formula  symmetry  method  exciton binding energy (lowest direct state) [eV]  refractive index n at 589 nm with electron-hole interaction
ZnKRbO2  I4mm, #107  G0W0+BSE  1.431  1.715